{"formula": "boron nitride", "sg": "#187", "case": "sheet, N = 2 layers", "xc": "LDA", "cleavage energy [J/m^2]": 0.16}
{"formula": "Hf1 Se1 Te1", "sg": "#8", "case": "sheet, N = 2 layers", "xc": "PBE+D3(BJ)", "cleavage energy [J/m^2]": 0.46}
{"formula": "ordered In0.5Ga0.5Se", "sg": "#156", "case": "sheet, N = 4 layers", "xc": "LDA", "cleavage energy [J/m^2]": 0.16}
{"formula": "ordered InTe0.5Se0.5", "sg": "#186", "case": "sheet, N = 2 layers", "xc": "r2SCAN+D3(BJ)", "cleavage energy [J/m^2]": 0.25}
{"formula": "indium monoselenide", "sg": "#160", "case": "sheet, N = 3 layers", "xc": "LDA", "cleavage energy [J/m^2]": 0.17}
{"formula": "Hf1 S1 Se5 Sn2", "sg": "#8", "case": "sheet, number of layers: 1", "xc": "PBE+D3(BJ)", "cleavage energy [J/m^2]": 0.36}
{"formula": "gamma-gallium selenide", "case": "sheet, number of layers: 1", "xc": "PBE+D3(BJ)", "cleavage energy [J/m^2]": 0.30}
{"formula": "ordered GaTe0.5Se0.5", "sg": "#160", "case": "sheet, N = 2 layers", "xc": "PET-MAD-S 1.6+D3(BJ) (machine-learned potential)", "cleavage energy [J/m^2]": 0.31}
{"formula": "ordered InSe0.5S0.5", "sg": "#160", "case": "sheet, N = 3 layers", "xc": "PBE+D3(BJ)", "cleavage energy [J/m^2]": 0.31}
{"formula": "niobium molybdenum rhenium sulfide (NbMoReS6)", "sg": "#8", "case": "sheet, number of layers: 1", "xc": "r2SCAN+D3(BJ)-ATM", "cleavage energy [J/m^2]": 0.31}
{"formula": "Ge2 P2 Te1", "sg": "#164", "case": "sheet, N = 3 layers", "xc": "LDA", "remark": "doubtful", "cleavage energy [J/m^2]": 0.47}
{"formula": "alpha-magnesium chloride", "sg": "#166", "case": "sheet, number of layers: 1", "xc": "r2SCAN+D3(BJ)", "cleavage energy [J/m^2]": 0.20}
{"formula": "bismuth telluroiodide", "sg": "#186", "case": "sheet, N = 2 layers", "xc": "PBE+D3(BJ)", "cleavage energy [J/m^2]": 0.32}
{"formula": "Mo1 Se1 Te1", "sg": "#186", "case": "sheet, N = 3 layers", "xc": "LDA", "cleavage energy [J/m^2]": 0.32}
{"formula": "ordered InSe0.75S0.25", "sg": "#31", "case": "sheet, N = 2 layers", "xc": "PBE+D3(BJ)", "cleavage energy [J/m^2]": 0.29}
{"formula": "ordered In0.5Ga0.5S", "sg": "#160", "case": "sheet, N = 3 layers", "xc": "PBE+D3(BJ)", "cleavage energy [J/m^2]": 0.31}